Ti2Ba3O7 (Fmm2, orthorhombic), barium vacancy defect (Vac_Ba), Wyckoff position 8c at (0, 0.18, 0.0), growth conditions giving the defect its lowest formation energy
functional: r²SCAN with HSE06 band edges
remark: further charges may be stable
formation energy with Fermi level at valence band top (charge 0): 3.82 eV
formation energy with Fermi level at valence band top (charge -1): 4.46 eV
formation energy with Fermi level at valence band top (charge -2): 5.20 eV